Formula	Symmetry	Method	Result
MgGeN2	R3m	PET-OMat-S (machine-learned potential)	unit cell volume (hexagonal axes) 147.9 Å³; number of formula units Z 3
cubic Cs2KVBr6	Fm-3m	r2SCAN	unit cell volume 1445 Å³; number of atoms in the cell 40